cobalt nickel silicide Co₂NiSi₆ (#164); DFT-PBEsol; unit cell volume: 114.2 Å³; number of atoms in the cell: 9
strontium silver gallium germanide SrAg₂GaGe (#44); DFT-HSE06; unit cell volume (Z = 2): 221.6 Å³
Ti6Ga2C (Fm-3m); DFT-r2SCAN; unit cell volume: 546.1 Å³; number of atoms in the cell: 36
Ba₃AlTe₄Br (#140); r2SCAN+rVV10; unit cell volume: 1277 Å³; number of atoms in the cell: 36
CaGeN₂ (#166); AM05; unit cell volume (hexagonal axes, Z = 3): 211.6 Å³
magnesium cadmium oxide Mg₄Cd₃O₇ (#166); SevenNet-l3i5 (machine-learned potential); unit cell volume (hexagonal axes, 42 atoms): 474.7 Å³
mercury zinc telluride HgZn₂Te₃ (#119); DFT-PBEsol; unit cell volume (12 atoms): 360.4 Å³
α-Sn (#227); PBE+SOC; unit cell volume: 298.6 Å³; number of atoms in the cell: 8; volume per atom: 37.33 Å³